DFT-PBEsol run on Ca₂CdSb (Amm2) finished: conventional cell volume = 230.9 Å³, number of formula units Z = 2
PET-OMat-S (machine-learned potential) run on Pb₃C₂Ge (Cm) finished: conventional cell volume (24 atoms) = 559.6 Å³
PET-OMat-S (machine-learned potential) run on AuRhO2 (R-3m) finished: conventional cell volume (hexagonal axes, 12 atoms) = 155.8 Å³
DFT-PBEsol run on CuPt-type InGaAs₂ finished: conventional cell volume (hexagonal axes) = 305.6 Å³, number of formula units Z = 3
DFT-r2SCAN run on BiCrO3 (C2/c) finished: conventional cell volume (Z = 8) = 474.0 Å³
r2SCAN+rVV10 run on CsBa2LaBr8 (Pmmm) finished: conventional cell volume = 451.1 Å³, number of atoms in the cell = 12
r2SCAN+rVV10 run on LiAgCl₂ (R3̄m) finished: conventional cell volume (hexagonal axes, 12 atoms) = 225.2 Å³
DFT (LDA) run on MgSnBr₆ (R3̄) finished: conventional cell volume (hexagonal axes) = 637.2 Å³, number of formula units Z = 3
DFT-r2SCAN run on Al₃TiO₆ (R32) finished: conventional cell volume (hexagonal axes, 60 atoms) = 540.0 Å³
optB86b-vdW run on GeAs₄Te₇ (P3m1) finished: conventional cell volume = 328.6 Å³, number of atoms in the cell = 12, volume per atom = 27.38 Å³
SevenNet-l3i5 (machine-learned potential) run on Y₂O₃ (R3̄c) finished: conventional cell volume (hexagonal axes, 30 atoms) = 448.9 Å³, volume per atom = 14.96 Å³
DFT-r2SCAN run on Dy3LuO6 (Ia-3) finished: conventional cell volume = 1170 Å³, number of atoms in the cell = 80, volume per atom = 14.63 Å³
DFT-r2SCAN run on Mg₆IrV₁₁O₃₆ (Cm) finished: conventional cell volume = 1212 Å³, number of atoms in the cell = 108
DFT-r2SCAN run on Ta3W2Mo (Cmm2) finished: conventional cell volume (12 atoms) = 201.5 Å³, volume per atom = 16.79 Å³
DFT-r2SCAN run on Zr₂TcAu (P4/mmm) finished: conventional cell volume = 75.04 Å³, number of atoms in the cell = 4, volume per atom = 18.76 Å³
DFT-r2SCAN run on Ge7Se6Te (C2/m) finished: conventional cell volume = 639.3 Å³, number of formula units Z = 2